{"formula": "type-II clathrate germanium", "sg": "No. 227", "measured": "Ge (diamond, Fd-3m): Debye temperature 378 K (0 K)", "xc": "r2SCAN", "max. phonon frequency [cm-1]": 288, "first moment of the normalized phonon density of states [cm-1]": 189, "θ_D (from mean phonon frequency) [K]": 362, "largest phonon DOS gap [cm-1]": 8, "ZPVE [meV per atom]": 35.1, "specific heat c_v at 298 K [J/g·K]": 0.317}
{"formula": "BiF3", "sg": "Pnma", "case": "(100) surface, 16.3 Å film", "xc": "AM05", "remark": "doubtful: it includes the strain energy of another functional's geometry", "surface energy σ [J m-2]": 0.8}
{"formula": "Cu3S2Se2Ta", "sg": "No. 35", "xc": "r2SCAN", "Fröhlich polaron coupling constant for holes": 0.116, "polaronic binding energy of a hole [meV]": 4.6, "hole polaron effective mass [m_e]": 0.77, "effective LO phonon energy ħω_LO [meV]": 39}
{"formula": "TiRu2Ni", "sg": "P4/mmm", "xc": "MACE-MPA-0 (machine-learned potential)", "compression modulus [GPa]": 199}
{"formula": "SrFeCmHfO6", "sg": "No. 216", "xc": "r2SCAN+U shifted to the HSE06 gap", "photon energy hν at the 10 per micron onset of direct absorption [eV]": 5.00, "α at 589 nm (direct transitions only) [per μm]": 0.00, "ideal solar cell efficiency for a 0.5 μm thick absorber with direct absorption only [%]": 0.3}
{"formula": "KNaFeAlO4", "sg": "P41", "xc": "r2SCAN+U", "formation enthalpy [eV atom⁻¹]": -2.3}
{"formula": "CdGa4In5", "sg": "No. 123", "xc": "r2SCAN", "imaginary part of the interband dielectric function at 0.5 eV": 149, "imaginary part of the interband dielectric function at 0.75 eV": 67, "imaginary part of the interband dielectric function at 1 eV": 57, "imaginary part of the interband dielectric function at 1.25 eV": 37, "imaginary part of the interband dielectric function at 1.5 eV": 34, "imaginary part of the interband dielectric function at 2 eV": 16}
{"formula": "P-6m2 WN(10-10) on Fm-3m PbSe(100)", "xc": "r2SCAN+rVV10", "minimum distance across the interface d_min [Å]": 3.00, "interfacial dipole energy [eV]": 0.45}
{"formula": "GaPd5Se", "sg": "No. 123", "xc": "r2SCAN", "reflectivity at 450 nm [%]": 58, "reflectivity at 550 nm [%]": 60, "reflectivity at 633 nm [%]": 65, "reflectivity at 650 nm [%]": 67}
{"formula": "FeNbN", "sg": "P4/nmm", "xc": "r2SCAN", "imaginary part of the interband dielectric function at 3 eV": 16, "imaginary part of the interband dielectric function at 5 eV": 9.6}
{"formula": "Cd4MgTe5", "sg": "No. 119", "case": "nitrogen dopant on a tellurium site, site 4f at 0 0.5 0.05", "xc": "HSE06", "donor level (+/0) above E_v [eV]": 0.03, "donor level (+/0) below E_c [eV]": 1.83, "acceptor level (0/-) above E_v [eV]": 0.07, "acceptor level (0/-) below E_c [eV]": 1.79}
{"formula": "OS3Zn4", "sg": "No. 215", "xc": "r2SCAN", "vibrational free energy at 50 K [meV per atom]": 43, "vibrational free energy at 100 K [meV per atom]": 40, "vibrational free energy at 200 K [meV per atom]": 25, "vibrational free energy at 298 K [meV per atom]": 1, "vibrational free energy at 600 K [meV per atom]": -114, "vibrational free energy at 1000 K [meV per atom]": -325}
{"formula": "CuNpO6Pb2", "sg": "No. 12", "xc": "r2SCAN shifted to the HSE06 gap", "photon energy hν at the 1 per micron onset of direct absorption [eV]": 3.25, "computed onset energy in excess of the band gap E_g [eV]": 0.37, "photon energy hν at the 10 per micron onset of direct absorption [eV]": 3.76, "α at 589 nm (direct transitions only) [per μm]": 0.00, "ideal solar cell efficiency for a 0.5 μm thick absorber with direct absorption only [%]": 2.2}
{"formula": "Zn2InCr3S8", "sg": "R-3m", "case": "at 600 K", "xc": "r2SCAN", "median mean free path Λ of thermal energy carriers [nm]": 83, "median v_g of heat-carrying phonons [km/s]": 3.1, "thermal-conductivity-weighted median phonon lifetime [ps]": 24}
{"formula": "Ni2PPd", "sg": "No. 63", "xc": "r2SCAN", "Fermi-level density of states [per eV per atom]": 0.41}
{"formula": "ZnAl2O4 spinel", "sg": "Fd-3m", "xc": "GW (G0W0@r2SCAN)", "computed smallest direct band-gap energy E_g,dir [eV]": 7.23, "quasiparticle weight at the valence band maximum": 0.81, "spectral weight of the quasiparticle peak at the CBM": 0.86, "computed SOC-corrected band gap [eV]": 7.21, "computed E_g^dir (with SOC) [eV]": 7.22}
{"formula": "Pb2HfO6", "sg": "Pbcn", "xc": "r2SCAN", "remark": "no self-trapped carrier was found", "self-trapping energy E_ST for electrons [eV]": 0.00}
{"formula": "S2TbTl", "sg": "No. 166", "case": "hydrogen at an interstitial site", "xc": "r2SCAN+rVV10, against HSE06's band edges", "remark": "4f levels left out", "donor CTL below the CB minimum [eV]": 1.29, "defect acceptor level above the valence band edge [eV]": 0.83, "depth of the defect's deepest level from the nearer band edge [eV]": 0.83}
{"formula": "Ti8Rh7Al15", "sg": "Imm2", "xc": "PBEsol+DMFT at 600 K with a fixed double counting", "magnetic-ion PDOS normalized to the total DOS at the poorer DMFT gap edge (0 when the gap is absent or determined by a wide band) [%]": 0.00}
{"formula": "BaSn2Zn2", "sg": "No. 129", "xc": "PBEsol with spin–orbit coupling", "critical temperature T_c (Coulomb pseudopotential μ* = 0.10) [K]": 0.49, "critical temperature T_c (Coulomb pseudopotential μ* = 0.16) [K]": 0.00}
{"formula": "Cs2KErF6", "sg": "I4/m", "xc": "r2SCAN", "closest Er–F contact distance [Å]": 2.14, "closest K–F contact distance [Å]": 2.57, "closest Cs–F contact distance [Å]": 3.14}
{"formula": "monoclinic strontium aluminate", "xc": "r2SCAN with spin–orbit coupling", "valence-band spin splitting [meV]": 0.00, "SOC-induced conduction-band spin splitting [meV]": 0.00}
{"formula": "CaLiP", "sg": "No. 194", "xc": "PBEsol", "lowest zone-centre optic mode frequency (negative when imaginary) [cm-1]": 90.32}
{"formula": "BaLaPd8B2", "sg": "P6/mmm", "xc": "r2SCAN", "closest Pd–B contact distance [Å]": 2.18, "d_NN(Pd–Pd) [Å]": 2.77, "closest La–Pd contact distance [Å]": 3.14, "closest Ba–Pd contact distance [Å]": 3.20}
{"formula": "Br7Mg2Rb2Tl", "sg": "No. 139", "xc": "r2SCAN+rVV10", "principal EFG component V_zz at the Mg site [×10²¹ V/m²]": -0.30, "Mg quadrupolar asymmetry parameter η_Q": 0.00, "magnitude of C_Q(Mg) [MHz]": 1.42, "highest pure quadrupole resonance frequency of magnesium [MHz]": 0.427}
{"formula": "AgC3O2N4H3", "sg": "No. 2", "xc": "r2SCAN+rVV10", "electron effective mass at 19° from c* [m_e]": 1.9, "effective mass of electrons at an angle of 18° to the crystallographic b axis [m_e]": 4.8, "m_e* (29° from [100]) [m_e]": 5.3}
{"formula": "AgCdNaS2", "sg": "No. 156", "xc": "r2SCAN", "average electron effective mass [m_e]": 0.18}
{"formula": "lanthanum lutetium oxide", "sg": "No. 148", "case": "holes", "xc": "r2SCAN with spin–orbit coupling", "Seebeck coefficient at room temperature and a carrier concentration of 1e+18 cm⁻³ [μV K⁻¹]": 728, "Seebeck coefficient at room temperature and a carrier concentration of 1e+19 cm⁻³ [μV K⁻¹]": 529, "Seebeck coefficient at room temperature and a carrier concentration of 1e+20 cm⁻³ [μV K⁻¹]": 332, "Seebeck coefficient at room temperature and a carrier concentration of 1e+21 cm⁻³ [μV K⁻¹]": 140}
{"formula": "As4CaSr5", "sg": "No. 71", "xc": "r2SCAN+rVV10", "reflectivity at 450 nm [%]": 32, "reflectivity at 550 nm [%]": 32, "reflectivity at 633 nm [%]": 28, "reflectivity at 650 nm [%]": 27}
{"formula": "AgCuIn2Se4", "sg": "No. 121", "xc": "r2SCAN+rVV10", "first moment of the normalized phonon density of states [cm-1]": 131, "θ_D (from mean phonon frequency) [K]": 251, "largest phonon DOS gap [cm-1]": 24, "ZPVE [meV per atom]": 24.3, "specific heat c_v at 298 K [J/g·K]": 0.267}
{"formula": "B2BeO14Si3Sr4", "sg": "No. 1", "xc": "r2SCAN", "formation enthalpy [eV atom⁻¹]": -3.1}
{"formula": "Cu2GeSTe2", "sg": "No. 44", "case": "neutral vacancy on the sulfur sublattice", "xc": "r2SCAN", "change in net magnetic moment per vacancy [μB]": 0.00}